Calculations on TbMoB4 (space group Pbam) with r2SCAN yield a C11 of 495 GPa, a C12 of 81.2 GPa, a C13 of 103 GPa, a C22 of 490 GPa, a C23 of 112 GPa and a C33 of 424 GPa.
With r2SCAN, we obtain for V2Co9Zn (space group No. 123) a nearest-neighbour Co–Co distance of 2.47 Å, a shortest V–Co bond length of 2.47 Å and a shortest Co–Zn bond length of 2.49 Å.
With r2SCAN, we obtain for ordered AuSn0.5Ge0.5 (space group No. 166) a ratio of absorption cross-section to particle volume for a small sphere suspended in water at wavelengths of 400 to 700 nm of 7.0 μm²/μm³ and a ratio of absorption cross-section to particle volume for a small sphere suspended in water at wavelengths of 700 to 1350 nm of 1.8 μm²/μm³.
Calculations on La4GeBiTe2 (space group No. 10) with r2SCAN+rVV10 yield a C46 of 20.0 GPa.